r2SCAN predicts that RhIn6Ge2 (space group P-62m, no. 189) has a Rh 4d orbital occupancy per atom of 8.5, a mean energy of the filled rhodium 4d states measured from the Fermi level of -2.51 eV, an In 5s orbital occupancy per atom of 1.2, a mean energy of the filled indium 5s states measured from the Fermi level of -5.03 eV, an In 5p orbital occupancy per atom of 1.7 and a mean energy of the filled indium 5p states measured from the Fermi level of -4.09 eV.
r2SCAN gives RbNaMo3O10 (space group Pnma, no. 62) an EFG V_zz (Rb) of -1.57 ×10²¹ V/m², an EFG asymmetry (Rb) of 0.62, a magnitude of the Rb quadrupole coupling constant of 5.05 MHz, a highest pure quadrupole resonance frequency of rubidium of 2.68 MHz, an EFG V_zz (Na) of 0.84 ×10²¹ V/m² and an EFG asymmetry (Na) of 0.67.
r²SCAN+rVV10 predicts that La8Si3Te4S (space group R-3m, no. 166) has a La 5d orbital occupancy per atom of 2.0, a mean energy of the filled lanthanum 5d states measured from the Fermi level of -2.56 eV, a La 4f orbital occupancy per atom of 0.2, a mean energy of the filled lanthanum 4f states measured from the Fermi level of -1.91 eV, a Si 3p orbital occupancy per atom of 3.0 and a mean energy of the filled silicon 3p states measured from the Fermi level of -1.31 eV.
r2SCAN predicts that Li2ZnW2O8 (space group P-1, no. 2) (calculated at 600 K) has an a-axis lattice thermal conductivity of a single 100 nm grain of 1.8 W/mK, a lattice thermal conductivity κ_L of an individual 100 nm crystallite along the b axis of 1.6 W/mK and a lattice thermal conductivity along the c axis within a single 100 nm grain of 1.7 W/mK.
PBEsol gives HfCo4Ge3 (space group I4/mmm) a C13 of 160.5 GPa, a C33 of 247.3 GPa, a C44 of 47.68 GPa, a maximum spin magnetic moment on a single atom of 0.464 μ_B, a VRH Poisson's ratio of 0.365 and a longitudinal sound speed in the polycrystalline material of 5.065 km/s.
r2SCAN gives Zr2As2TeSe (space group Imm2) an electronic DOS at the Fermi energy of 0.068 per eV per atom.
rev-vdW-DF2 predicts that alpha-PbO (space group P4/nmm, no. 129) (uniaxial strain ∥ [001]: -1.5%) has a lowest zone-center optical phonon frequency (negative if imaginary) of 82.42 cm-1, a direction-averaged lattice contribution to the thermal conductivity at room temperature of 6.784 W/mK, a κ_lat ⊥ c at room temperature of 9.412 W/mK, a κ_ph ∥ c at room temperature of 1.526 W/mK and an average κ_L at room temperature (isotopically pure) of 6.791 W/mK. Experimentally, unstrained PbO (phase not stated) has a thermal conductivity of 2.77 W/(m K) (ceramic, 310.9 K, bulk density 7.98 g/cm3), a thermal conductivity of 2.8 W/(m K) (298 K) and a thermal conductivity of 2.77 W/(m K) (ceramic, 311 K, not fully dense, bulk density 7.98 g/cm3, high vacuum apparatus).
r2SCAN gives amorphous Si64N36 (mass density 2.738 g cm⁻³) (remark: a learned potential made the glass) a static dielectric constant ε_0 of 13.698.
r2SCAN gives Ta2MnFe5B2 (space group P4/mbm, no. 127) a bulk modulus B_0 of 200 GPa.
HSE06 gives Mg at the Zn position (site 3 of 3) in SrCa2Zn9 (space group C2/m, no. 12) (substituted fraction x = 1/27) an energy of substitution of 0.25 eV.
r2SCAN predicts that BaMg2Ga (space group Cmcm, no. 63) has a Ba 5p orbital occupancy per atom of 6.0, a mean energy of the filled barium 5p states measured from the Fermi level of -13.94 eV, a Ga 4s orbital occupancy per atom of 1.7, a mean energy of the filled gallium 4s states measured from the Fermi level of -6.03 eV, a Ga 4p orbital occupancy per atom of 3.8 and a mean energy of the filled gallium 4p states measured from the Fermi level of -1.63 eV.
linear response in r²SCAN gives rock-salt HfC (space group Fm-3m) a total EPC strength of 0.19.
r2SCAN gives an interstitial F atom in Fe5Ga (space group Cmmm, no. 65) a binding energy (BE) of one additional F atom of 0.12 eV, a volume occupied by a single inserted F atom of 15.7 Å3 and a net spin moment change of the simulation cell after inserting one fluorine atom of 1.33 μ_B.
r2SCAN gives AgSnAsS4 (space group Imma, no. 74) a convex hull distance ΔE_hull of 53 meV atom⁻¹, an E_coh of 3.23 eV/atom, a ρ of 4.60 g/cm³ and an E_form (SOC) of -0.256 eV/atom.
r2SCAN predicts that Ac2HgF8 (space group C2/m, no. 12) has an electron effective mass along the b axis of 0.76 m_e, a m_e* at 23° from c of 0.83 m_e and an effective mass m_n* for electrons 23° away from [101] of 1.1 m_e.
r2SCAN predicts that Y3ZnIn3 (space group C2/m) has an electronic DOS at the Fermi energy of 0.47 per eV per atom.
r2SCAN predicts that KTl (space group P63/mmc, no. 194) has an EFG V_zz (K) of 0.97 ×10²¹ V/m², an EFG asymmetry (K) of 0.00, a magnitude of the K quadrupole coupling constant of 1.41 MHz and a highest pure quadrupole resonance frequency of potassium of 0.707 MHz.
r2SCAN predicts that Hf2Zn2Ga (space group C2/m, no. 12) has a d_NN(Zn–Ga) of 2.43 Å and a d_NN(Hf–Zn) of 2.74 Å.
r²SCAN+rVV10 predicts that (NH4)2SnCl6 (space group Fm-3m, no. 225) has an average Bader charge of N of -1.11 e, an average Bader charge of H of 0.49 e, an average Bader charge of Sn of 2.13 e and an average Bader charge of Cl of -0.64 e.
r2SCAN gives MgAu2Al (space group P63/mmc) a bulk modulus B_0 of 112 GPa.
r2SCAN predicts that CaIn2PbCl6 (space group R3, no. 146) has a lattice parameter a of 7.705 Å, a lattice parameter c of 18.66 Å, a ρ of 3.582 g/cm³ and a mean nearest-neighbour distance of 2.832 Å.
r2SCAN predicts that Ca6Ag5Ge (space group Cmmm, no. 65) has a plasma frequency of 3.84 eV, an RMS Fermi velocity of 5.12 ×10⁵ m/s, a product of resistivity and mean free path of 18.8 ×10⁻¹⁶ Ω m², a lowest Drude plasma frequency of 3.79 eV, a Drude plasma energy (maximum over directions) of 3.88 eV and a ρλ product along the best axis of 18.5 ×10⁻¹⁶ Ω m².
r2SCAN predicts that Sr3Pd4Ge4 (space group Immm, no. 71) has a free-carrier plasma energy without interband screening of 3.88 eV, a minimum Drude plasma frequency over polarization directions of 2.48 eV, a lowest plasmon energy ħω_pl of 12.81 eV, a localized surface plasmon resonance quality factor −ε_1/ε_2 at 633 nm of 0.79 and a solar absorptance at zero transmittance of 41 %.
r²SCAN with HSE06 band edges gives a CoSi/3C-SiC(100) stack (remark: this method failed its lab check) an electron barrier height of 0.39 eV and a hole barrier height of 1.83 eV. In the lab, CoSi on SiC (α) shows a Schottky barrier for electrons of 1.05 eV (n-type, polycrystalline silicide contact).